Formula & Space group & Method & Result \\
\hline
Y2AuZn & Pm & WC & density of states within about 0.2 eV of the Fermi energy 0.825 states/eV per atom; average Fermi velocity 2.700 10⁵ m/s \\
CoNiCl6 & P-31m & r²SCAN+rVV10 & density of states within about 0.2 eV of the Fermi energy 0.464 states/eV per atom; spin polarization near the Fermi level 99.38 %; maximum local spin moment 1.014 μ_B \\